{"formula": "PbMgSi2O6", "sg": "C2/c", "xc": "r²SCAN", "hole mass (at 25° from the normal to the ab plane) [m_e]": 0.80, "hole mass (along [10−1]) [m_e]": 3.0, "hole mass (along b) [m_e]": 10}
{"formula": "calcium thiosilicate", "sg": "No. 11", "xc": "r²SCAN", "hole mass (along b) [m_e]": 0.45, "hole mass (at 4° from [101]) [m_e]": 1.7, "hole mass (at 15° from [10−1]) [m_e]": 4.6}
{"formula": "FrAuPo", "sg": "Pmma", "xc": "r2SCAN+rVV10", "hole mass (along b) [m_e]": 0.56, "hole mass (along c) [m_e]": 0.68, "hole mass (along a) [m_e]": 0.76}
{"formula": "Gd2MoO6", "sg": "I41/acd", "xc": "r²SCAN", "hole mass (in the ab plane) [m_e]": 1.6}
{"formula": "CH10BN3", "sg": "No. 141", "xc": "r2SCAN+rVV10", "hole mass (in the ab plane) [m_e]": 3.0}
{"formula": "Na9LuSi4S12", "sg": "No. 5", "xc": "r²SCAN", "hole mass (at 19° from [101]) [m_e]": 2.3, "hole mass (along b) [m_e]": 5.1, "hole mass (at 23° from [10−1]) [m_e]": 9.5}
{"formula": "KTl3Br4", "sg": "No. 65", "xc": "r2SCAN+rVV10", "hole mass (along c) [m_e]": 0.41, "hole mass (along b) [m_e]": 0.42, "hole mass (along a) [m_e]": 0.42}
{"formula": "UAm3O7", "sg": "Cmcm", "xc": "r2SCAN+U", "hole mass (along c) [m_e]": 3.1, "hole mass (along a) [m_e]": 3.3, "hole mass (along b) [m_e]": 16}
{"formula": "Cu2AlF6", "sg": "No. 58", "xc": "r²SCAN", "hole mass (along c) [m_e]": 16, "hole mass (along a) [m_e]": 39}
{"formula": "Na2BaSi4", "sg": "Ima2", "xc": "r²SCAN", "hole mass (along c) [m_e]": 0.40, "hole mass (along b) [m_e]": 0.66, "hole mass (along a) [m_e]": 1.9}
{"formula": "K2AgAuS2", "sg": "No. 12", "xc": "r2SCAN+rVV10", "hole mass (at 8° from the normal to the ab plane) [m_e]": 0.71, "hole mass (along b) [m_e]": 1.4, "hole mass (at 8° from a) [m_e]": 3.2}
{"formula": "Bi3SeCl7", "sg": "No. 156", "xc": "r2SCAN+rVV10", "hole mass (in the ab plane) [m_e]": 3.8, "hole mass (along c) [m_e]": 13}
{"formula": "ZnMn3Nb2O9", "sg": "P3c1", "xc": "r2SCAN+U", "hole mass (in the ab plane) [m_e]": 2.8, "hole mass (along c) [m_e]": 20}
{"formula": "NaDySiO4", "sg": "No. 62", "xc": "r²SCAN", "hole mass (along b) [m_e]": 1.5, "hole mass (along c) [m_e]": 3.8}
{"formula": "Fr2ZnSe2", "sg": "Ibam", "xc": "r2SCAN+rVV10", "hole mass (along c) [m_e]": 1.4, "hole mass (along a) [m_e]": 1.5, "hole mass (along b) [m_e]": 11}
{"formula": "GdTmAg2O4", "sg": "No. 164", "xc": "r²SCAN", "hole mass (in the ab plane) [m_e]": 2.0, "hole mass (along c) [m_e]": 8.4}
{"formula": "ZnBeTe2", "sg": "No. 33", "xc": "r2SCAN+rVV10", "hole mass (along a) [m_e]": 0.55, "hole mass (along b) [m_e]": 0.57, "hole mass (along c) [m_e]": 0.97}
{"formula": "TlInGeF6", "sg": "No. 156", "xc": "r²SCAN", "hole mass (in the ab plane) [m_e]": 2.4, "hole mass (along c) [m_e]": 8.7}
{"formula": "rubidium lanthanum tantalate", "sg": "No. 123", "xc": "r²SCAN", "hole mass (in the ab plane) [m_e]": 2.2, "hole mass (along c) [m_e]": 11}
{"formula": "Tl2CeTmSe4", "sg": "No. 10", "xc": "r2SCAN+rVV10", "hole mass (along b) [m_e]": 24}
{"formula": "Ba2CuZnO4", "sg": "No. 123", "xc": "r²SCAN", "hole mass (in the ab plane) [m_e]": 0.34}
{"formula": "SrCrPa2O8", "sg": "No. 65", "xc": "r²SCAN", "hole mass (along a) [m_e]": 4.0, "hole mass (along c) [m_e]": 19, "hole mass (along b) [m_e]": 29}
{"formula": "Na3DyBi2S6", "sg": "No. 12", "xc": "r²SCAN", "hole mass (at 2° from a) [m_e]": 0.37, "hole mass (along b) [m_e]": 0.81, "hole mass (at 2° from the normal to the ab plane) [m_e]": 2.1}
{"formula": "Pu(TeO3)2", "sg": "P21/c", "xc": "r²SCAN", "hole mass (at 2° from c) [m_e]": 1.8}
{"formula": "calcium selenite", "sg": "No. 14", "xc": "r2SCAN+rVV10", "hole mass (at 15° from the normal to the bc plane) [m_e]": 1.4, "hole mass (at 15° from c) [m_e]": 2.6, "hole mass (along b) [m_e]": 3.2}
{"formula": "Sr2SnS3", "sg": "No. 15", "xc": "r2SCAN+rVV10", "hole mass (along b) [m_e]": 0.23, "hole mass (at 4° from [10−1]) [m_e]": 3.3, "hole mass (at 22° from the normal to the ab plane) [m_e]": 15}
{"formula": "Sr2Pa(SH)S4", "sg": "Cmc21", "xc": "r²SCAN", "hole mass (along a) [m_e]": 1.4, "hole mass (along c) [m_e]": 3.9, "hole mass (along b) [m_e]": 14}
{"formula": "CsCuPSe3", "sg": "No. 14", "xc": "r2SCAN+rVV10", "hole mass (at 5° from the normal to the ab plane) [m_e]": 1.1, "hole mass (along b) [m_e]": 1.7, "hole mass (at 5° from a) [m_e]": 2.5}
{"formula": "CaAg2AlF8", "sg": "No. 10", "xc": "r²SCAN", "hole mass (at 4° from [101]) [m_e]": 9.2, "hole mass (along b) [m_e]": 9.6}
{"formula": "C11H10Cl2N4OZn", "sg": "Fdd2", "xc": "r2SCAN+rVV10", "hole mass (along a) [m_e]": 4.4}
{"formula": "Rb4KF5", "sg": "No. 87", "xc": "r²SCAN", "hole mass (in the ab plane) [m_e]": 28, "hole mass (along c) [m_e]": 2.3}
{"formula": "Ca3Si3O8(OH)2", "sg": "No. 2", "xc": "r²SCAN", "hole mass (at 11° from a) [m_e]": 4.4, "hole mass (at 4° from b) [m_e]": 5.2, "hole mass (at 11° from the normal to the ab plane) [m_e]": 38}